Q: What does GGA-PBE give for Nb5FeRh10C4 (P4/m)?
A: The cell volume (20 atoms) is 268.6 Å³.

Task: estimate the GGA-PBE result for Ag3 Cu3 In2 (Pm).
Answer: cell volume V (Z = 1) 134.0 Å³ and volume per atom 16.75 Å³

Q: What does r2SCAN+rVV10 give for Be2 Cd1 Te4 Zn1 (Pc)?
A: The conventional cell volume is 424.0 Å³ and the number of formula units Z is 2.

Task: estimate the MACE-MPA-0 (machine-learned potential) result for Hg1 Li4 Pb1 Rh2 (R3m).
Answer: volume of the unit cell (hexagonal axes) 391.2 Å³ and number of atoms in the cell 24

Task: estimate the r2SCAN+rVV10 result for B2 Bi1 Se6 (P2₁/c).
Answer: volume of the unit cell (Z = 8) 1639 Å³

Q: What does r2SCAN+SOC give for Si1 V6 W1 (Pm3̄)?
A: The cell volume V is 107.6 Å³ and the number of formula units Z is 1.

Q: What does r2SCAN+rVV10 give for Cr1 V5 (Cmmm)?
A: The unit-cell volume (Z = 2) is 153.6 Å³.

Task: estimate the r²SCAN result for Cu1 Er1 O6 Y2 (C2/m).
Answer: unit-cell volume 270.0 Å³ and number of atoms in the cell 20

Task: estimate the PET-OMAD-S (machine-learned potential) result for SnPbGe4Si10 (Amm2).
Answer: volume of the unit cell (32 atoms) 716.2 Å³

Q: What does PBE+U give for Cu3 Na1 O2 (R3̄m)?
A: The cell volume (hexagonal axes, 18 atoms) is 280.8 Å³.

Q: What does MEAM (force field) give for Fe3 Mn2 (C2/m)?
A: The conventional cell volume is 120.4 Å³, the number of formula units Z is 2 and the volume per atom is 12.04 Å³.

Task: estimate the r²SCAN result for Al1 B1 Mg1 O4 (Pnma).
Answer: unit cell volume (Z = 4) 232.7 Å³ and volume per atom 8.310 Å³

Task: estimate the r²SCAN result for C2 O6 Sc7 (Fm3̄m).
Answer: volume of the conventional unit cell (Z = 4) 722.4 Å³

Task: estimate the DFT-LDA result for Al1 O3 Ti1 (R3c).
Answer: cell volume V (hexagonal axes) 277.4 Å³ and number of formula units Z 6

Task: estimate the GGA-PBEsol result for O8 Pb2 Si3 (C2/m) (remark: doubtful: it relaxed to a cell whose proportions differ from the given one's by over 8%).
Answer: unit cell volume 325.6 Å³ and number of atoms in the cell 26

Task: estimate the r²SCAN result for Ca1 Ga4 Zn1 (P6/mmm).
Answer: cell volume 114.4 Å³ and number of atoms in the cell 6